Simulation summary

According to HSE06 + SOC, conduction electrons in tetragonal Ag₃SbO₄ in No. 91 has a Seebeck coefficient at 900 K (doping 1e+18 per cm³) of -496 μV/K, a Seebeck coefficient at 900 K (doping 1e+19 per cm³) of -308 μV/K and a Seebeck coefficient at 900 K (doping 1e+20 per cm³) of -133 μV/K. At the HSE06 + SOC level, holes in YRh3C in Pm-3m shows a Seebeck coefficient at 900 K (doping 1e+18 per cm³) of -13 μV/K, a Seebeck coefficient at 900 K (doping 1e+19 per cm³) of -12 μV/K, a Seebeck coefficient at 900 K (doping 1e+20 per cm³) of -9 μV/K and a Seebeck coefficient at 900 K (doping 1e+21 per cm³) of 48 μV/K. At the HSE06 + SOC level, conduction electrons in orthorhombic SrPtO₃ in No. 63 shows a Seebeck coefficient at 900 K (doping 1e+18 per cm³) of -846 μV/K, a Seebeck coefficient at 900 K (doping 1e+19 per cm³) of -648 μV/K, a Seebeck coefficient at 900 K (doping 1e+20 per cm³) of -450 μV/K and a Seebeck coefficient at 900 K (doping 1e+21 per cm³) of -254 μV/K. At the HSE06 + SOC level, holes in Ag2SeO3 in P21/c shows a Seebeck coefficient at 900 K (doping 1e+18 per cm³) of 843 μV/K, a Seebeck coefficient at 900 K (doping 1e+19 per cm³) of 644 μV/K, a Seebeck coefficient at 900 K (doping 1e+20 per cm³) of 446 μV/K and a Seebeck coefficient at 900 K (doping 1e+21 per cm³) of 249 μV/K. According to r²SCAN + SOC, positive charge carriers (holes) in orthorhombic YMgInS₄ in No. 74 (remark: The undoped crystal's own electrons and holes change the coefficient by 10 μV/K or more up to 10¹⁸ per cm³ at 900 K, and the second set's often at heavier doping and lower temperature too. Those values hang on the gap, and on giving electrons and holes the same relaxation time. r2SCAN usually makes a gap too narrow. HSE06 gives these bands a gap of 1.69 eV) has a Seebeck coefficient at 900 K (doping 1e+18 per cm³) of 737 μV/K, a Seebeck coefficient at 900 K (doping 1e+19 per cm³) of 557 μV/K, a Seebeck coefficient at 900 K (doping 1e+20 per cm³) of 361 μV/K and a Seebeck coefficient at 900 K (doping 1e+21 per cm³) of 174 μV/K. At the r²SCAN + SOC level, positive charge carriers (holes) in tetragonal lithium monosilicide in No. 88 (remark: The undoped crystal's own electrons and holes change the coefficient by 10 μV/K or more up to 10¹⁹ per cm³ at 300 K, up to 10²⁰ at 600 K and up to 10²⁰ at 900 K, and the second set's often at heavier doping and lower temperature too. Those values, of which some even have their sign reversed, hang on the gap, and on giving electrons and holes the same relaxation time. r2SCAN usually makes a gap too narrow. HSE06 gives these bands a gap of 0.23 eV) shows a Seebeck coefficient at 900 K (doping 1e+18 per cm³) of -25 μV/K, a Seebeck coefficient at 900 K (doping 1e+19 per cm³) of -10 μV/K, a Seebeck coefficient at 900 K (doping 1e+20 per cm³) of 107 μV/K and a Seebeck coefficient at 900 K (doping 1e+21 per cm³) of 104 μV/K. According to HSE06 + SOC, conduction electrons in tetragonal Zr₂TiPd₄Sb₄ in No. 121 has a Seebeck coefficient at 900 K (doping 1e+18 per cm³) of -203 μV/K, a Seebeck coefficient at 900 K (doping 1e+19 per cm³) of -489 μV/K, a Seebeck coefficient at 900 K (doping 1e+20 per cm³) of -323 μV/K and a Seebeck coefficient at 900 K (doping 1e+21 per cm³) of -153 μV/K. According to HSE06 + SOC, conduction electrons in tetragonal ordered AlSb₀.₅As₀.₅ in No. 115 has a Seebeck coefficient at 900 K (doping 1e+18 per cm³) of -482 μV/K, a Seebeck coefficient at 900 K (doping 1e+19 per cm³) of -294 μV/K and a Seebeck coefficient at 900 K (doping 1e+20 per cm³) of -157 μV/K. At the HSE06 + SOC level, conduction electrons in cubic YNiSb in No. 216 shows a Seebeck coefficient at 900 K (doping 1e+18 per cm³) of -1 μV/K, a Seebeck coefficient at 900 K (doping 1e+19 per cm³) of -132 μV/K, a Seebeck coefficient at 900 K (doping 1e+20 per cm³) of -296 μV/K and a Seebeck coefficient at 900 K (doping 1e+21 per cm³) of -127 μV/K. At the r²SCAN + SOC level, positive charge carriers (holes) in rhombohedral La₃ScO₆ in No. 148 (remark: The holes are so heavy that they may hop rather than move in bands, which the calculation assumes) shows a Seebeck coefficient at 900 K (doping 1e+18 per cm³) of 863 μV/K, a Seebeck coefficient at 900 K (doping 1e+19 per cm³) of 665 μV/K, a Seebeck coefficient at 900 K (doping 1e+20 per cm³) of 466 μV/K and a Seebeck coefficient at 900 K (doping 1e+21 per cm³) of 269 μV/K. At the r²SCAN + SOC level, conduction electrons in rhombohedral ordered Bi₂Te₁.₅Se₁.₅ in No. 160 (remark: The undoped crystal's own electrons and holes change the coefficient by 10 μV/K or more up to 10¹⁹ per cm³ at 300 K, up to 10¹⁹ at 600 K and up to 10²⁰ at 900 K, and the second set's often at heavier doping and lower temperature too. Those values, of which some even have their sign reversed, hang on the gap, and on giving electrons and holes the same relaxation time. r2SCAN usually makes a gap too narrow. HSE06 gives these bands a gap of 0.17 eV) shows a Seebeck coefficient at 900 K (doping 1e+20 per cm³) of -122 μV/K. According to HSE06 + SOC, positive charge carriers (holes) in layered perovskite K₂MgF₄ (remark: The holes are so heavy that they may hop rather than move in bands, which the calculation assumes) has a Seebeck coefficient at 900 K (doping 1e+18 per cm³) of 948 μV/K, a Seebeck coefficient at 900 K (doping 1e+19 per cm³) of 750 μV/K, a Seebeck coefficient at 900 K (doping 1e+20 per cm³) of 552 μV/K and a Seebeck coefficient at 900 K (doping 1e+21 per cm³) of 356 μV/K. At the HSE06 + SOC level, positive charge carriers (holes) in orthorhombic Ba₂ZnF₆ in No. 64 (remark: The holes are so heavy that they may hop rather than move in bands, which the calculation assumes) shows a Seebeck coefficient at 900 K (doping 1e+18 per cm³) of 843 μV/K, a Seebeck coefficient at 900 K (doping 1e+19 per cm³) of 645 μV/K, a Seebeck coefficient at 900 K (doping 1e+20 per cm³) of 446 μV/K and a Seebeck coefficient at 900 K (doping 1e+21 per cm³) of 245 μV/K. At the HSE06 + SOC level, positive charge carriers (holes) in orthorhombic lithium perchlorate in No. 62 shows a Seebeck coefficient at 900 K (doping 1e+18 per cm³) of 832 μV/K, a Seebeck coefficient at 900 K (doping 1e+19 per cm³) of 633 μV/K, a Seebeck coefficient at 900 K (doping 1e+20 per cm³) of 435 μV/K and a Seebeck coefficient at 900 K (doping 1e+21 per cm³) of 238 μV/K. At the r²SCAN + SOC level, electrons in PbLa3VO8 in Cmcm shows a Seebeck coefficient at 900 K (doping 1e+18 per cm³) of -802 μV/K, a Seebeck coefficient at 900 K (doping 1e+19 per cm³) of -604 μV/K, a Seebeck coefficient at 900 K (doping 1e+20 per cm³) of -405 μV/K and a Seebeck coefficient at 900 K (doping 1e+21 per cm³) of -203 μV/K. At the r²SCAN + SOC level, conduction electrons in triclinic sodium lanthanum sulfate in No. 2 (remark: The electrons are so heavy that they may hop rather than move in bands, which the calculation assumes) shows a Seebeck coefficient at 900 K (doping 1e+18 per cm³) of -922 μV/K, a Seebeck coefficient at 900 K (doping 1e+19 per cm³) of -724 μV/K, a Seebeck coefficient at 900 K (doping 1e+20 per cm³) of -525 μV/K and a Seebeck coefficient at 900 K (doping 1e+21 per cm³) of -326 μV/K. At the r²SCAN + SOC level, conduction electrons in monoclinic Ca₂AlSbO₆ in No. 14 shows a Seebeck coefficient at 900 K (doping 1e+18 per cm³) of -555 μV/K, a Seebeck coefficient at 900 K (doping 1e+19 per cm³) of -358 μV/K and a Seebeck coefficient at 900 K (doping 1e+20 per cm³) of -174 μV/K. At the r²SCAN + SOC level, holes in Rb2PO3F in Pnma (remark: The holes are so heavy that they may hop rather than move in bands, which the calculation assumes) shows a Seebeck coefficient at 900 K (doping 1e+18 per cm³) of 794 μV/K, a Seebeck coefficient at 900 K (doping 1e+19 per cm³) of 596 μV/K, a Seebeck coefficient at 900 K (doping 1e+20 per cm³) of 397 μV/K and a Seebeck coefficient at 900 K (doping 1e+21 per cm³) of 195 μV/K. According to r²SCAN + SOC, conduction electrons in monoclinic Cd₂Sn₂Sb₃As in No. 5 (remark: The undoped crystal's own electrons and holes change the coefficient by 10 μV/K or more up to 10¹⁸ per cm³ at 300 K, up to 10¹⁸ at 600 K and up to 10¹⁹ at 900 K, and the second set's often at heavier doping and lower temperature too. Those values hang on the gap, and on giving electrons and holes the same relaxation time. r2SCAN usually makes a gap too narrow. HSE06 gives these bands a gap of 0.04 eV) has a Seebeck coefficient at 900 K (doping 1e+18 per cm³) of -98 μV/K, a Seebeck coefficient at 900 K (doping 1e+19 per cm³) of -150 μV/K and a Seebeck coefficient at 900 K (doping 1e+20 per cm³) of -159 μV/K. At the r²SCAN + SOC level, conduction electrons in monoclinic LiBa₂B₅O₁₀ in No. 11 shows a Seebeck coefficient at 900 K (doping 1e+18 per cm³) of -639 μV/K, a Seebeck coefficient at 900 K (doping 1e+19 per cm³) of -442 μV/K, a Seebeck coefficient at 900 K (doping 1e+20 per cm³) of -252 μV/K and a Seebeck coefficient at 900 K (doping 1e+21 per cm³) of -103 μV/K. At the HSE06 + SOC level, conduction electrons in tetragonal Ba₂AgCuS₂F₂ in No. 115 shows a Seebeck coefficient at 900 K (doping 1e+18 per cm³) of -518 μV/K, a Seebeck coefficient at 900 K (doping 1e+19 per cm³) of -322 μV/K and a Seebeck coefficient at 900 K (doping 1e+20 per cm³) of -144 μV/K. At the HSE06 + SOC level, conduction electrons in orthorhombic Ba₃SiS₅ in No. 62 shows a Seebeck coefficient at 900 K (doping 1e+18 per cm³) of -703 μV/K, a Seebeck coefficient at 900 K (doping 1e+19 per cm³) of -505 μV/K, a Seebeck coefficient at 900 K (doping 1e+20 per cm³) of -311 μV/K and a Seebeck coefficient at 900 K (doping 1e+21 per cm³) of -134 μV/K. According to HSE06 + SOC, positive charge carriers (holes) in rhombohedral ordered Ba₀.₈Sr₀.₂Te in No. 166 has a Seebeck coefficient at 900 K (doping 1e+18 per cm³) of 612 μV/K, a Seebeck coefficient at 900 K (doping 1e+19 per cm³) of 415 μV/K, a Seebeck coefficient at 900 K (doping 1e+20 per cm³) of 225 μV/K and a Seebeck coefficient at 900 K (doping 1e+21 per cm³) of 102 μV/K. According to r²SCAN + SOC, conduction electrons in orthorhombic Ge₂Ta₂O₇ in No. 36 has a Seebeck coefficient at 900 K (doping 1e+18 per cm³) of -654 μV/K, a Seebeck coefficient at 900 K (doping 1e+19 per cm³) of -456 μV/K, a Seebeck coefficient at 900 K (doping 1e+20 per cm³) of -263 μV/K and a Seebeck coefficient at 900 K (doping 1e+21 per cm³) of -103 μV/K.